Computed values

Calculations on HgCd7Te8 in F-43m with DFT-r2SCAN yield a r2SCAN-calculated ε_inf of 8.12.